Calculated properties

Re3B [No. 63] was studied in DFT-r2SCAN, where its volume of the unit cell equals 197.1 Å³ and its number of atoms in the cell equals 16.

1T-nickel ditelluride [No. 164] was studied in r²SCAN+D4, where its cell volume equals 67.98 Å³, its number of atoms in the cell equals 3 and its volume per atom equals 22.66 Å³.

BaCaMg4Sb4 [No. 65] was studied in DFT-PBEsol, where its unit cell volume (20 atoms) equals 572.2 Å³ and its volume per atom equals 28.61 Å³.

Within DFT-PBEsol, BaAgAlSn2 [No. 5] is found to have a cell volume V of 261.4 Å³, a number of atoms in the cell of 10 and a volume per atom of 26.14 Å³.

ScLuO3 [No. 167] was studied in SevenNet-0+D3(BJ) (machine-learned potential), where its unit cell volume (hexagonal axes, 30 atoms) equals 392.3 Å³ and its volume per atom equals 13.08 Å³.

HfZr3O8 [No. 21] was studied in MACE-MPA-0+D3(BJ) (machine-learned potential), where its cell volume V equals 350.4 Å³ and its number of formula units Z equals 2.

Ag7MgCd4Ge4S16 [No. 1] was studied in r²SCANh, where its cell volume equals 740.8 Å³ and its number of formula units Z equals 1.

Within vdW-DF, FeV2TeS5 [No. 8] is found to have a conventional cell volume (Z = 2) of 379.5 Å³ and a volume per atom of 21.08 Å³.

Within DFT-PBEsol, W4CoAl3 [Cm] is found to have a unit cell volume (Z = 2) of 232.8 Å³ and a volume per atom of 14.55 Å³.

Within DFT-r2SCAN, Na2LaNpS4 [No. 10] is found to have a unit-cell volume (Z = 1) of 199.0 Å³.

Within r²SCAN+rVV10, Cs2SiI6 [No. 225] is found to have a volume of the conventional unit cell (36 atoms) of 1466 Å³.

Within DFT-PBE, 321 MAX phase Nb3CAs2 is found to have a cell volume V (12 atoms) of 186.0 Å³.

Within DFT-r2SCAN, LaPdPb [P-62m] is found to have a volume of the unit cell (Z = 3) of 225.4 Å³.

InScAlN3 [No. 44] was studied in MACE-MPA-0+D3(BJ) (machine-learned potential), where its volume of the unit cell (12 atoms) equals 129.2 Å³.

TiPt8 [No. 139] was studied in GFN1-xTB (tight binding), where its unit cell volume (Z = 2) equals 303.1 Å³.

Within DFT-HSE06, thallium gallium telluride [No. 140] is found to have a unit cell volume of 508.0 Å³, a number of atoms in the cell of 16 and a volume per atom of 31.75 Å³.